(130)-oriented Sc₆ZnS₄ surface (Cmcm) | r2SCAN meta-GGA (remark: on (130), next to Sc) | dissociation barrier of adsorbed NH₃ (r2SCAN) 0.52 eV | transition-state (TS) energy for NH₃ splitting at the r2SCAN level -0.494 eV
(110)-oriented Ti₄GeSb₂ surface (I4/mcm) | r2SCAN meta-GGA (remark: on (110), next to Ti) | dissociation barrier of adsorbed NH₃ (r2SCAN) 0.58 eV | DFT-r2SCAN energy of side-by-side NH₃ dissociation products -1.59 eV | transition-state (TS) energy for NH₃ splitting at the r2SCAN level -0.37 eV